Calculated properties

With r²SCAN+U+rVV10, we obtain for H6 Mn1 Ni1 O6 (space group P1) a largest site-resolved magnetic moment of 2.72 μ_B, a net magnetization of 0.60 T and a FM stabilisation energy against the most favourable competing order of 2 meV per magnetic atom.
Calculations on Br2 Cl2 K1 Mn1 (space group R-3) with PBE yield a largest site-resolved magnetic moment of 3.46 μ_B, a net magnetization of 0.23 T and a FM stabilisation energy against the most favourable competing order of 31 meV per magnetic atom.
Calculations on lepidocrocite (iron(III) oxyhydroxide) (space group Cmc2_1) with r²SCAN+U yield a largest site-resolved magnetic moment of 3.97 μ_B, a net magnetization of 0.00 T and a FM stabilisation energy against the most favourable competing order of -102 meV per magnetic atom. Experiment gives FeO(OH) (α (goethite), Pnma) an ordered moment of 4 μB (for Fe). Experiment gives FeO(OH) (goethite, Pnma) a saturation magnetisation of 0.0025 T (weak moment from uncompensated spins at vacancies).
Calculations on Pa4U (space group C2/m) with r2SCAN yield a largest site-resolved magnetic moment of 1.58 μ_B, a net magnetization of 0.00 T, an unsigned degree of spin polarisation at EF of 0.0 % and a FM stabilisation energy against the most favourable competing order of -17 meV per magnetic atom.
Calculations on Bi1 Co1 F6 (space group P4_2/mcm) with r²SCAN+U yield a largest site-resolved magnetic moment of 3.14 μ_B, a net magnetization of 0.00 T and a FM stabilisation energy against the most favourable competing order of -16 meV per magnetic atom.
With r2SCAN, we obtain for Ag1 F6 Hg1 Rb2 (space group I4/m) a largest site-resolved magnetic moment of 0.53 μ_B, a net magnetization of 0.00 T and a FM stabilisation energy against the most favourable competing order of -3 meV per magnetic atom.
With r²SCAN+U, we obtain for Ac2 Co1 Fe1 O6 (space group C2/m) a largest site-resolved magnetic moment of 3.91 μ_B, a net magnetization of 0.48 T and a FM stabilisation energy against the most favourable competing order of 17 meV per magnetic atom.
Calculations on manganic fluoride (space group P6_322) with r2SCAN yield a largest site-resolved magnetic moment of 3.41 μ_B, a net magnetization of 1.00 T, an unsigned degree of spin polarisation at EF of 100 % and a FM stabilisation energy against the most favourable competing order of 36 meV per magnetic atom. In the lab, MnF3 (monoclinic, C2/c) shows an ordered moment of 4 μB (for Mn, neutron diffraction).
With r2SCAN, we obtain for Rb3Mn4F12 (space group Pmmm) (remark: the magnetic order is undecided) a largest site-resolved magnetic moment of 4.13 μ_B, a net magnetization of 0.78 T, an unsigned degree of spin polarisation at EF of 100 % and a FM stabilisation energy against the most favourable competing order of 5 meV per magnetic atom.
With r²SCAN+U, we obtain for Cr3 Ge1 O6 (space group P312) a largest site-resolved magnetic moment of 2.45 μ_B, a net magnetization of 0.00 T and a FM stabilisation energy against the most favourable competing order of -124 meV per magnetic atom.
With r2SCAN, we obtain for Co2 Sn2 Th1 (space group P4/nmm) a largest site-resolved magnetic moment of 1.35 μ_B, a net magnetization of 0.00 T and an unsigned degree of spin polarisation at EF of 0.0 %.
Calculations on Be1 Mn1 O4 Si1 (space group Pc) with PBE yield a largest site-resolved magnetic moment of 4.00 μ_B, a net magnetization of 0.00 T and a FM stabilisation energy against the most favourable competing order of -17 meV per magnetic atom.
With r²SCAN+U, we obtain for Mn4O5 (space group P21/m) a largest site-resolved magnetic moment of 4.02 μ_B, a net magnetization of 0.91 T, an unsigned degree of spin polarisation at EF of 100 % and a FM stabilisation energy against the most favourable competing order of -32 meV per magnetic atom.
With r2SCAN, we obtain for LiV3O6 (space group R3) a largest site-resolved magnetic moment of 1.23 μ_B, a net magnetization of 0.49 T, an unsigned degree of spin polarisation at EF of 100 % and a FM stabilisation energy against the most favourable competing order of 39 meV per magnetic atom.
Calculations on C2 Mn1 Sm1 (space group Amm2) with r2SCAN (remark: 4f moments left out) yield a largest site-resolved magnetic moment of 2.58 μ_B, a net magnetization of 0.54 T, an unsigned degree of spin polarisation at EF of 10 % and a FM stabilisation energy against the most favourable competing order of 27 meV per magnetic atom.
With r²SCAN+U, we obtain for Co1 Li1 Nb1 O6 V1 (space group P1) a largest site-resolved magnetic moment of 2.56 μ_B, a net magnetization of 0.23 T and a FM stabilisation energy against the most favourable competing order of -8 meV per magnetic atom.